We ran PET-OMat-S (machine-learned potential) on Zn4S2SeTe in P-4m2, tetragonal and found that its unit cell volume is 186.0 Å³ and its number of formula units Z is 1. When TiHf2NbO8 in P2, monoclinic is calculated with MACE-MPA-0 (machine-learned potential), the unit cell volume is 161.7 Å³, the number of atoms in the cell is 12 and the volume per atom is 13.48 Å³. When Zn2Mo3O8 in P63mc is calculated with r2SCAN+U, the unit cell volume (Z = 2) is 286.0 Å³. We ran r2SCAN on Cu2Ga5O2N in R-3m, rhombohedral and found that its unit cell volume (hexagonal axes) is 366.3 Å³, its number of atoms in the cell is 30 and its volume per atom is 12.21 Å³. We ran r2SCAN-L on Mg2NiCu in Fm-3m, cubic and found that its unit cell volume is 231.1 Å³ and its number of atoms in the cell is 16. When hexagonal ZnTiO3 is calculated with r2SCAN+rVV10, the unit cell volume (hexagonal axes, Z = 6) is 306.4 Å³. We ran GFN1-xTB (tight binding) on Ga2PAs in P-4m2, tetragonal and found that its unit cell volume is 186.0 Å³ and its number of formula units Z is 2. We ran PBE on Cd2ZnS2Se in P3m1 and found that its unit cell volume (6 atoms) is 150.3 Å³ and its volume per atom is 25.05 Å³. When AuCdSn2 in P-3m1 is calculated with PBE, the unit cell volume (4 atoms) is 104.5 Å³. When A15 Cr3Si is calculated with BLYP, the unit cell volume is 95.87 Å³ and the number of formula units Z is 2. When Cr2IrB2 in Pnnm is calculated with PBE, the unit cell volume is 194.6 Å³, the number of atoms in the cell is 20 and the volume per atom is 9.730 Å³. When SnPb5S3Te2Se in Cm is calculated with r2SCAN, the unit cell volume (24 atoms) is 712.3 Å³.